DFT results

Task: estimate the revPBE result for copper indium oxide [P3m1].
Answer: volume of the unit cell (4 atoms) 59.94 Å³

Q: What does r2SCAN give for KNa2P3O6N3H3·2H2O [P-1]?
A: The volume of the unit cell is 505.4 Å³ and the number of formula units Z is 2.

Q: What does HSE06 give for manganese trifluoride [C2/c]?
A: The volume of the unit cell is 218.2 Å³, the number of formula units Z is 4 and the volume per atom is 13.64 Å³.

Q: What does PET-OMAD-S (machine-learned potential) give for In5GaAs2Bi4 [C2]?
A: The volume of the unit cell (24 atoms) is 798.7 Å³.